formula & symmetry & functional & remark & result \\
\hline
tetragonal WSi2 & I4/mmm & DFT-r2SCAN & - & volume of the unit cell 80.58 Å³; number of formula units Z 2 \\
Sn5Ge2Si3 & R3m & DFT-PBEsol & - & volume of the unit cell (hexagonal axes) 827.7 Å³; number of atoms in the cell 30 \\
rock-salt VC & - & AM05 & - & volume of the unit cell 70.06 Å³; number of atoms in the cell 8 \\
CuNiSb & P4/nmm & HSEsol & - & volume of the unit cell (Z = 2) 89.52 Å³; volume per atom 14.92 Å³ \\
ScPd & Cmcm & PET-OMat-S (machine-learned potential) & - & volume of the unit cell (8 atoms) 151.5 Å³; volume per atom 18.94 Å³ \\
ZrFe2Zn20 & Fd-3m & SevenNet-0 (machine-learned potential) & - & volume of the unit cell (Z = 8) 2708 Å³ \\
Cr4FeCoAl6 & Amm2 & PET-OMat-S (machine-learned potential) & not the ground state & volume of the unit cell 314.5 Å³; number of atoms in the cell 24 \\
CaMnAl2O6 & P3_112 & r2SCAN+U & - & volume of the unit cell (30 atoms) 342.0 Å³ \\
TaMoSb & P4/nmm & DFT-r2SCAN & - & volume of the unit cell 123.7 Å³; number of atoms in the cell 6 \\
LiYTe2 & I41/amd & DFT-PBEsol & - & volume of the unit cell (16 atoms) 442.9 Å³ \\
IrSBr & F-43m & DFT-PBE & - & volume of the unit cell 1164 Å³; number of formula units Z 16 \\
spinel MgIn2O4 & - & SCAN & - & volume of the unit cell 712.8 Å³; number of atoms in the cell 56 \\
RhIrGaAl & P4mm & DFT-r2SCAN & - & volume of the unit cell (Z = 1) 53.92 Å³ \\
HfWS4 & P21 & PET-OMat-S+D3(BJ) (machine-learned potential) & - & volume of the unit cell 208.9 Å³; number of atoms in the cell 12 \\
MnRhNiSi & F-43m & PET-OMat-S (machine-learned potential) & - & volume of the unit cell (16 atoms) 200.6 Å³ \\
Cs2VO3 & Cmcm & r2SCAN+U & - & volume of the unit cell (Z = 4) 545.3 Å³ \\